Calculated properties

Crystal	Space group	Method	Result
LaTiPt2Zn	#119	MACE-MPA-0 (machine-learned potential)	unit cell volume (10 atoms) 201.7 Å³
TiFe2As	I4/mmm	PBE	unit-cell volume 98.00 Å³; number of atoms in the cell 8
AlCrO4F	C2/c	r2SCAN+rVV10	volume of the unit cell (28 atoms) 330.4 Å³
LiZn2	P6/mmm	r²SCAN	unit-cell volume (3 atoms) 43.89 Å³